Computed values

[HSE06 with r²SCAN's spin-orbit shift] CdI₂/WSe₂ vdW heterojunction: calculated band gap of the bottom layer = 1.72 eV, calculated band gap of the top layer = 3.12 eV
[DFT (r2SCAN)] zirconium niobium silicide ZrNbSi in Pnma, orthorhombic: unscreened Drude ħω_p = 3.01 eV, lowest bare plasma energy over all polarisations = 2.57 eV, lowest plasmon energy = 18.59 eV, opaque-surface solar absorptance α_sol = 44 %, T_vis of a 10 nm film = 22 %, width of the hyperbolic region = 0.00 eV